With PET-MAD-S 1.6 (machine-learned potential), we obtain for tetragonal ordered Pd4Te0.5S0.5 (P-4) a cell volume V of 161.1 Å³ and a number of atoms in the cell of 10. Calculations on WAl3 (Pmm2) with r2SCAN+D3(BJ)-ATM yield a cell volume V (Z = 1) of 60.09 Å³ and a volume per atom of 15.02 Å³. With B3LYP, we obtain for Nd2Te3 (Pnma) a cell volume V of 693.2 Å³, a number of atoms in the cell of 20 and a volume per atom of 34.66 Å³. Calculations on hexagonal ZrIrPb (P-62m) with PBEsol yield a cell volume V of 176.9 Å³ and a number of formula units Z of 3.